Computed values

[r2SCAN+U] Ca8Mg5Fe2Si16O48 (C2, monoclinic): energy above the convex hull = 23 meV per atom, ρ_calc = 3.34 g/cm³
[r2SCAN+U+rVV10] K2CrSnBr6 (P21/c, monoclinic): energy above the convex hull = 29 meV per atom, ρ_calc = 3.92 g/cm³, formation enthalpy with spin-orbit coupling = -1.311 eV/atom
[r2SCAN+U] ScV2O6 (Cm, monoclinic): energy above the convex hull = 54 meV per atom, ρ_calc = 3.35 g/cm³
[r2SCAN+rVV10] Rb3OI (P63/mmc, hexagonal): energy above the convex hull = 0.0 meV per atom, cohesive energy per atom = 2.75 eV/atom, ρ_calc = 3.87 g/cm³, formation enthalpy with spin-orbit coupling = -1.389 eV/atom
[r2SCAN+rVV10] C24H20Br2O6 (P-1): energy above the convex hull = 256 meV per atom, cohesive energy per atom = 5.04 eV/atom, ρ_calc = 1.85 g/cm³
[r2SCAN] Cs5TlF6 (C2/m, monoclinic): energy above the convex hull = 19 meV per atom, cohesive energy per atom = 3.58 eV/atom, ρ_calc = 5.20 g/cm³, formation enthalpy with spin-orbit coupling = -2.664 eV/atom
[r2SCAN+U] Li2CuP4O12 (P-1, triclinic): energy above the convex hull = 12 meV per atom, ρ_calc = 2.90 g/cm³
[r2SCAN+rVV10] K2NbBrCl6 (P1, triclinic): energy above the convex hull = 80 meV per atom, cohesive energy per atom = 3.55 eV/atom, ρ_calc = 2.30 g/cm³